First-principles data

Cr2SiB2 (space group P63/mmc); DFT-r2SCAN; net magnetic moment per formula unit: 0.00 μB
NiIr6Ga5 (space group Immm, #71); DFT-r2SCAN; net magnetic moment per formula unit: 1.64 μB
KNaCrO3 (space group C2/c); DFT-r2SCAN (remark: another spin order may be lower); net magnetic moment per formula unit: 2.00 μB
NaLiBe3O4 (space group C2/m, #12); DFT-r2SCAN; net magnetic moment per formula unit: 0.00 μB
Th2N2Se (space group P-3m1, #164); DFT-r2SCAN; net magnetic moment per formula unit: 0.00 μB
Fe4Rh3Pd (space group Im-3m, #229); DFT-r2SCAN; net magnetic moment per formula unit: 16.55 μB
Li2PdAu (space group P4/mmm, #123); DFT-r2SCAN; net magnetic moment per formula unit: 0.00 μB
Sc2TiNbCN3 (space group P63mc, #186); DFT-PBEsol; net magnetic moment per formula unit: 0.00 μB
Co3Se4O10Cl2 (space group C2/m, #12); DFT-r2SCAN; net magnetic moment per formula unit: 3.00 μB
BaBiO2I (space group Cmcm); r²SCAN+rVV10; net magnetic moment per formula unit: 0.00 μB
CuNiO2 (space group R-3m); MS0; net magnetic moment per formula unit: 1.0 μB
Mn3O4 (space group I41/amd, #141); r²SCAN+D3 (remark: D3 may have made this false; in its own antiferromagnetic order); net magnetic moment per formula unit: 0.00 μB
MnRhTe (space group F-43m, #216); DFT-PBE; net magnetic moment per formula unit: 4.01 μB
orthorhombic SiAs2; r²SCAN+D4; net magnetic moment per formula unit: 0.00 μB
Zr3Sn2ON (space group P2/m, #10); DFT-r2SCAN; net magnetic moment per formula unit: 0.00 μB
PaZr (space group Pmmn, #59); DFT-r2SCAN; net magnetic moment per formula unit: 0.00 μB
CrTi2N4 (space group Fd-3m, #227); DFT-r2SCAN; net magnetic moment per formula unit: 1.99 μB
Mn3Ir4 (space group Cmmm); DFT-r2SCAN; net magnetic moment per formula unit: 0.00 μB
Co3Pt2Fe3 (space group R-3m, #166); AM05; net magnetic moment per formula unit: 14.75 μB
Cu3PSe2S2 (space group Pmn21, #31); r²SCANh; net magnetic moment per formula unit: 0.00 μB
body-centered cubic Ag3PO4; r²SCAN+rVV10; net magnetic moment per formula unit: 0.00 μB
La3MnGaSe7 (space group P63, #173); r²SCAN+rVV10; net magnetic moment per formula unit: 0.00 μB
Fe3CoPt2Ni2 (space group Pmmm, #47); optPBE-vdW (remark: another spin order may be lower); net magnetic moment per formula unit: 11.73 μB
LaAgOSe (space group P4/nmm); DFT-r2SCAN; net magnetic moment per formula unit: 0.00 μB
Mg(OH)2 (space group Cm, #8); r²SCAN+rVV10; net magnetic moment per formula unit: 0.00 μB
NbVO4 (space group P2/m, #10); DFT-PBE (remark: not the ground state); net magnetic moment per formula unit: 0.00 μB
Fe2MoO6 (space group P42/mnm, #136); r²SCAN+U; net magnetic moment per formula unit: 0.00 μB
MnAu4Zn3 (space group P4/mmm, #123); WC (remark: not the ground state); net magnetic moment per formula unit: 4.12 μB
BaSrGaTaO6 (space group F-43m, #216); DFT-r2SCAN; net magnetic moment per formula unit: 0.00 μB
Ca2ReO4(AsO4) (space group C2, #5); DFT-r2SCAN; net magnetic moment per formula unit: 0.00 μB
M'-GdTaO4; DFT-PBE; net magnetic moment per formula unit: 0.00 μB
Sr2MnAlO6 (space group P4/mmm, #123); revPBE (remark: another spin order may be lower); net magnetic moment per formula unit: 2.34 μB